First-principles data

* CsBa2CoO4 [#63]: r2SCAN+U average volume per atom 20.6 A^3/atom
* CaZn2 [Fd-3m]: DFT-r2SCAN L* 89, a* value 7, CIELAB yellow-blue coordinate b* -1, C* 7
* Zn2Ta3O8 [#12]: DFT-r2SCAN ρ_calc 8.491 g/cm³, average nearest-neighbor distance 1.987 Å, a-axis lattice constant 10.34 Å, cell length b 5.870 Å, c 5.298 Å, conventional unit cell angle β 102.8 deg
* LaNbPt2Sn2 [#31]: DFT-r2SCAN bulk modulus B0 113 GPa
* Fe2Ni9Au [#123]: DFT-r2SCAN ωp 5.91 eV, Fermi velocity vF (rms) 4.87 ×10⁵ m/s, ρλ 9.50 ×10⁻¹⁶ Ω m², lowest plasma frequency ωp 5.83 eV, largest intraband plasma frequency 5.94 eV, resistivity scaling figure of merit ρλ for the best axis 8.63 ×10⁻¹⁶ Ω m²
* BaMgPH [#186], -2% biaxial strain in the (0001) plane: DFT-PBEsol static k value 12.9
* K3NdAc2Te6 [C2/m]: r2SCAN+rVV10 shifted to the HSE06 gap long-wavelength refractive index 2.40, high-frequency relative permittivity 5.75, 589 nm refractive index 2.65, optical anisotropy Δn in the long-wavelength limit 0.138, birefringence Δn at 589 nm 0.227, energy at which direct absorption first reaches 1 per micrometre 2.79 eV
* Ia-3 Lu2O3(100) on I-42m NiSi3P4(100): r2SCAN+rVV10 with HSE06 band edges valence band offset ΔEv (positive if lower in NiSi3P4) -2.71 eV, conduction band offset ΔEc (positive if lower in NiSi3P4) 2.10 eV
* LuBiH2O2S2 [#6], on the lattice of YLuH2O2S2: DFT-HSE06 theoretical Eg 2.66 eV
* Ca5In2Sb6 [#55]: r2SCAN+rVV10 magnetization M 0.00 μB per atom
* Mg2IrCu [P4/mmm], 193Ir Mössbauer spectrum: DFT-r2SCAN Ir Mössbauer shift δ (w.r.t. Ir metal) 0.01 mm/s
* Zr2NiAsP [#194]: DFT-PBEsol near-Fermi-level density of states (DOS, window half-width ≈ 0.2 eV) 0.183 states/eV per atom
* La3Ru2Ga4 [#12]: DFT-r2SCAN (remark: metallic, and in good metals electrons carry most of the heat) B/G 2.75, compressional wave velocity 3.97 km s⁻¹, speed of sound (transverse waves) 1.96 km s⁻¹, mean sound velocity vm 2.20 km s⁻¹, θ_Debye 233 K, lower limit of lattice thermal conductivity 0.56 W m⁻¹ K⁻¹
* V4O3F9 [#1]: r2SCAN+U conduction-band density-of-states effective mass 6.7 mₑ, effective density of states for electrons at T = 300 K 4.4e+20 cm^-3, energy separation to the next conduction band of the same spin 0.31 eV, energy separation to the opposite-spin conduction band minimum 0.53 eV, hole mass 5.0 mₑ, valence-band density-of-states effective mass 6.8 mₑ
* FrMgI3 [P63/mmc]: r2SCAN+rVV10 formation energy -1.46 eV atom⁻¹
* Ca2MgPd3 [#166]: DFT-r2SCAN density of electronic states at εF 0.32 per eV per atom
* RbHoO2 [#166], at 300 K: DFT-r2SCAN phononic part of the thermal conductivity for heat flow along the crystallographic a axis 10 W m⁻¹ K⁻¹, lattice thermal conductivity κl in the b direction 10 W m⁻¹ K⁻¹, lattice part of the thermal conductivity along c 4.7 W m⁻¹ K⁻¹
* CdZn3Se3Te [P3m1], +1.5% uniaxial strain along [11-20], other dimensions held: WC theoretical Eg 0.00 eV
* sodium bifluoride [#58], at 300 K: DFT-r2SCAN phonon frequency at which cumulative κ_lat reaches 50% of the total 82 cm-1, phonon frequency at which cumulative κ_lat reaches 90% of the total 167 cm-1
* Nd2NCl2F [#72]: DFT-r2SCAN per-atom electron population of the occupied Nd(5d) states 1.5, centroid of the occupied Nd 5d PDOS (E_VBM = 0) -2.87 eV, per-atom electron population of the occupied N(2p) states 4.0, centroid of the occupied N 2p PDOS (E_VBM = 0) -0.88 eV, per-atom electron population of the occupied Cl(3p) states 5.5, centroid of the occupied Cl 3p PDOS (E_VBM = 0) -3.41 eV
* Zr4CuGe [#97]: DFT-r2SCAN ρ_calc 7.06 g/cm³, ΔE vs. competing phases 28 meV atom⁻¹, E_coh per atom 5.53 eV atom⁻¹, DOS at EF 1.22 per eV per atom
* Na2LiAlP2 [Cmce]: DFT-r2SCAN maximum polar-mode LO frequency ωLO 469 cm-1
* Hf2Co3Pt3 [#47]: DFT-r2SCAN Hf 5d projected DOS at the Fermi level (states/eV per Hf atom) 0.11, Co 3d projected DOS at the Fermi level (states/eV per Co atom) 0.53, Pt 5d projected DOS at the Fermi level (states/eV per Pt atom) 0.078
* Gd3Rh2Ag [#123]: DFT-r2SCAN Gd 5d projected DOS at the Fermi level (states/eV per Gd atom) 0.60, Gd 4f projected DOS at the Fermi level (states/eV per Gd atom) 0.036, Rh 4d projected DOS at the Fermi level (states/eV per Rh atom) 0.44, Ag 4d projected DOS at the Fermi level (states/eV per Ag atom) 0.052
* AgRh5Se8 [F-43m]: DFT-r2SCAN average QTAIM charge of Ag 0.31 e, average QTAIM charge of Rh 0.31 e, average QTAIM charge of Se -0.23 e
* barium telluride [#194], I_Te center: r2SCAN+rVV10 with HSE06 band edges number of unpaired spins in charge state +1 0.00, number of unpaired spins in charge state 0 1
* CaCu2O3 [Pmmn], neutral O vacancy, site 4e at 0.25 0.08 0.59, O-rich: DFT-r2SCAN formation energy 2.72 eV
* RbTbGeBr6 [#149]: r2SCAN+rVV10 hole effective mass mh* in the (001) plane 7.0 mₑ, m*h,∥c 9.1 mₑ
* CaCu6Ga6 [#71]: DFT-r2SCAN average QTAIM charge of Ca 1.32 e, average QTAIM charge of Cu -0.23 e, average QTAIM charge of Ga 0.01 e
* InSe(0001) (P6_3/mmc)/rhombohedral MoS2(0001) interface: r2SCAN+rVV10 ideal work of separation 0.244 J/m2, shortest nearest-neighbor distance across the interface 3.38 Å, interface dipole potential 0.0283 eV
* La4Pd3Te8 [#115]: r2SCAN+rVV10 per-atom electron population of the occupied La(5d) states 2.0, per-atom electron population of the occupied La(4f) states 0.2, barycentre of the filled part of the La 4f band referenced to the Fermi energy -1.86 eV, per-atom electron population of the occupied Pd(4d) states 9.4, barycentre of the filled part of the Pd 4d band referenced to the Fermi energy -2.97 eV, per-atom electron population of the occupied Te(5s) states 1.7
* Ba2PdAgC [#123]: MACE-MPA-0 (machine-learned potential) lowest zone-center optical phonon frequency (negative if imaginary) 39.69 cm-1